Computed values

We ran r²SCAN on ScIn3AlN5 in R3m (+3% uniaxial strain along [1-100], other dimensions held) and found that its calculated VBM–CBM gap is 0.71 eV.